Simulation summary

compound; symmetry; method; remark; magnetic moment [μB/formula unit]
dimagnesium silicate; Fd-3m; r2SCAN meta-GGA; -; 0.00
intermetallic TbRhAl2; Cmcm; r2SCAN meta-GGA; 4f moments left out; 0.00
Sr2TiGeO6; Fm-3m; PBE0; -; 0.00
LiNbO3-type TiNiO3; -; r2SCAN meta-GGA; not the ground state; 2.0
indium tin chloride (InSnCl3); R3c; r2SCAN+rVV10; -; 0.00
Li5Zr4N7; R3m; r2SCAN meta-GGA; -; 0.00
scandium rhodium hydride (Sc2RhH2); I4/mmm; r2SCAN+rVV10; -; 0.00
CsNpPo2; P63/mmc; r2SCAN+rVV10; -; 0.00